First-principles data

Li2WO4 [R-3] by r2SCAN → elastic constant (C15) -0.1 GPa
ordered W$_{0.5}$Mo$_{0.5}$O$_{3}$, 2D form, both in-plane lattice constants changed by +0.8% by LDA (remark: doubtful) → ionization potential 8.3 eV
Fe$_{0.75}$Mo$_{0.25}$ [Im-3m, cubic], random-alloy phase by r2SCAN → energy of formation 0.1 eV per atom
CuAuCs$_{2}$Te$_{2}$ [C2/m, monoclinic] by r2SCAN+D4 → energy of formation -0.7 eV per atom
InMg$_{2}$N [P6$_{3}$/mmc, hexagonal], temperature: 300, mass of: In, mass: 300.0 by Boltzmann equation in r2SCAN, with In's mass set to 300 (remark: without scattering by electrons; metallic, and in good metals electrons carry most of the heat; the lattice part leaves out scattering by electrons, so may be too high) → lattice thermal conductivity along b at 300 K by the Boltzmann equation in r2SCAN, with one element's mass changed 9.80 W/(m K), lattice thermal conductivity along c at 300 K by the Boltzmann equation in r2SCAN, with one element's mass changed 1.92 W/(m K)
amorphous Al60Si40 oxide by r2SCAN+rVV10 (remark: a learned potential made the glass; this method failed its lab check; its conductivities tend to be low) → Allen-Feldman thermal conductivity (100 K) 0.470 W/(m K), Allen-Feldman thermal conductivity (150 K) 0.704 W/(m K), Allen-Feldman thermal conductivity (200 K) 0.879 W/(m K), Allen-Feldman thermal conductivity (250 K) 1.01 W/(m K), Allen-Feldman thermal conductivity (400 K) 1.23 W/(m K), Allen-Feldman thermal conductivity (500 K) 1.31 W/(m K)
AuAg$_{3}$SeS [I2$_{1}$3, cubic], S monovacancy, at the defect's most favorable μ limit by r2SCAN with HSE06 band edges (remark: further charges may be stable) → formation energy with Fermi level at valence band top (charge 0) 1.04 eV
CoNi$_{4}$Nb [F-43m, cubic] by PBEsol+DMFT → largest lasting moment of a d shell in the paramagnet 1.257 μB, largest instantaneous moment of a d shell 1.756 μB, mass enhancement of the quasiparticles 3.165